Computed values

δ-yttrium(II) hydride by BEEF-vdW => volume of the conventional unit cell 142.0 Å³, number of formula units Z 4
Pd₆LiTe (space group Fm-3m, cubic) by r2SCAN meta-GGA => volume of the conventional unit cell 496.0 Å³, number of atoms in the cell 32
BiScO₂S (space group I4mm, tetragonal) by MACE-MPA-0+D3(BJ) (machine-learned potential) => volume of the conventional unit cell 153.0 Å³, number of formula units Z 2, volume per atom 15.30 Å³
AuNb (space group Pmma, orthorhombic) by HSE06 hybrid DFT => volume of the conventional unit cell (4 atoms) 68.70 Å³
A15 V3Pb (space group Pm-3n) by PET-OMAD-S (machine-learned potential) => volume of the conventional unit cell 122.0 Å³, number of formula units Z 2
GaAlNaLiS₄ (space group I-4, tetragonal) by r2SCAN meta-GGA => volume of the conventional unit cell 344.4 Å³, number of formula units Z 2
Zn₂Mg₃Au (space group Amm2, orthorhombic) by DFT-LDA => volume of the conventional unit cell (Z = 2) 195.0 Å³
ScGe (space group Cmcm) by PET-MAD-S 1.6 (machine-learned potential) => volume of the conventional unit cell (Z = 4) 152.8 Å³
Tl2BeGeTe4 (space group I-42m) by r2SCAN meta-GGA => volume of the conventional unit cell 488.6 Å³, number of atoms in the cell 16
Am₃Fe₄SrO₁₂ (space group Pm, monoclinic) by r2SCAN+U => volume of the conventional unit cell (Z = 1) 236.0 Å³
Si₂CGe (space group Pmm2, orthorhombic) by GFN1-xTB (tight binding) => volume of the conventional unit cell 67.77 Å³, number of atoms in the cell 4, volume per atom 16.94 Å³
CuTa (space group Pm-3m, cubic) by ADP (force field) => volume of the conventional unit cell 32.04 Å³, number of formula units Z 1, volume per atom 16.02 Å³
SbNbO₄ (space group Cmmm, orthorhombic) by r2SCAN meta-GGA => volume of the conventional unit cell (12 atoms) 160.8 Å³
UMg2Rh5 (space group I4/mmm) by r2SCAN meta-GGA => volume of the conventional unit cell (Z = 2) 245.1 Å³
Gd₄Si₂O₇Se₃ (space group I4₁/amd, tetragonal) by r2SCAN meta-GGA => volume of the conventional unit cell 2012 Å³, number of atoms in the cell 128, volume per atom 15.72 Å³
VW (space group I41/amd) by GGA-PBEsol => volume of the conventional unit cell 230.9 Å³, number of atoms in the cell 16